DFT results

Compound	Space group	Functional	Result
ordered Mg0.5Hg0.5S	P3m1	r2SCAN meta-GGA	vibrational free energy (50 K) 35 meV/atom; vibrational free energy (100 K) 29 meV/atom; vibrational free energy (200 K) 8 meV/atom; vibrational free energy (298 K) -23 meV/atom; vibrational free energy (600 K) -161 meV/atom; vibrational free energy (1000 K) -402 meV/atom
thorium(IV) nitride (Th3N4)	R-3m	r2SCAN, quasi-harmonic to first order	mean linear thermal expansion at 300 K by r2SCAN 8.1 10⁻⁶/K; mean linear thermal expansion from 300 to 1000 K by r2SCAN 8.8 10⁻⁶/K; mean Grüneisen parameter at 300 K by r2SCAN 1.71; thermal pressure coefficient at 300 K by r2SCAN 3.50 MPa/K